Computed values

Calculations on PdCoSi in Pm, #6 with SevenNet-0 (machine-learned potential) yield a conventional cell volume of 153.3 Å³, a number of formula units Z of 4 and a volume per atom of 12.78 Å³. Calculations on Li2Tl12TiNb6O24 in C2/m, #12 with HSE06 yield a conventional cell volume (Z = 2) of 1894 Å³. Calculations on WSe3 (tungsten triselenide) in Pm-3m, #221 with r2SCAN yield a conventional cell volume (4 atoms) of 118.6 Å³ and a volume per atom of 29.64 Å³. Calculations on ScSb5Se3Te6 in Cm, #8 with HSE06+D3 yield a conventional cell volume of 906.7 Å³ and a number of atoms in the cell of 30. Calculations on Sc4SSeTe4 in Pm, #6 with r²SCAN+D3(BJ) yield a conventional cell volume of 274.9 Å³ and a number of formula units Z of 1. Calculations on KNi3Sn5 in P6/mmm with PBE yield a conventional cell volume of 224.2 Å³ and a number of atoms in the cell of 9. Calculations on K2NiF4-type rubidium tetrafluorozincate with HSE06 yield a conventional cell volume of 240.7 Å³ and a number of atoms in the cell of 14. Calculations on CoNi in Pmmn, #59 with MACE-MPA-0 (machine-learned potential) yield a conventional cell volume of 43.62 Å³ and a number of atoms in the cell of 4. With MACE-MPA-0 (machine-learned potential), we obtain for YSc2In3Te4S2 in C2 a conventional cell volume (Z = 2) of 717.5 Å³ and a volume per atom of 29.90 Å³. Calculations on SNF3 in Pnma, #62 with rev-vdW-DF2 yield a conventional cell volume of 312.2 Å³ and a number of atoms in the cell of 20. Calculations on RbKCaH4 in I4mm with revTPSS yield a conventional cell volume (Z = 2) of 286.7 Å³. Calculations on ZnGePAs in I212121 with PET-OMAD-S (machine-learned potential) yield a conventional cell volume (Z = 4) of 335.9 Å³. With r²SCAN+D3(BJ), we obtain for ZrTiSSe3 in Cm a conventional cell volume of 278.0 Å³ and a number of formula units Z of 2. With r2SCAN, we obtain for W2Mo2C3 in P63/mmc, #194 a conventional cell volume (14 atoms) of 158.1 Å³. Calculations on Na6AsPS8 in P-4, #81 with PBEsol yield a conventional cell volume of 338.1 Å³, a number of atoms in the cell of 16 and a volume per atom of 21.13 Å³. With r²SCAN+U, we obtain for LiCrSi2O6 in C2/c a conventional cell volume (40 atoms) of 408.4 Å³. With MACE-MPA-0 (machine-learned potential), we obtain for Sr2ZrTiO6 in P4/mmm a conventional cell volume of 134.9 Å³ and a number of formula units Z of 1. With r²SCAN+rVV10, we obtain for LiNbF6 in R-3 a conventional cell volume (hexagonal axes) of 295.9 Å³, a number of atoms in the cell of 24 and a volume per atom of 12.33 Å³. Calculations on orthorhombic silicon diselenide with PBE+D3(BJ) yield a conventional cell volume (Z = 4) of 324.6 Å³ and a volume per atom of 27.05 Å³. With r2SCAN, we obtain for HfZnGa in P-6m2 a conventional cell volume of 49.71 Å³ and a number of atoms in the cell of 3. With PET-OMat-S+D3(BJ) (machine-learned potential), we obtain for ZrTiO4 (zirconium titanate) in Pmn21, #31 a conventional cell volume of 229.3 Å³ and a number of atoms in the cell of 12. Calculations on Sc2CoRuC4 in P-4m2 with HISS yield a conventional cell volume of 85.01 Å³ and a number of formula units Z of 1. Calculations on Bi4Nb10WTcO36 in P-1, #2 with r²SCANh yield a conventional cell volume of 662.5 Å³ and a number of formula units Z of 1. Calculations on Co2CdIn5 in Cccm, #66 with r2SCAN yield a conventional cell volume of 675.5 Å³ and a number of atoms in the cell of 32.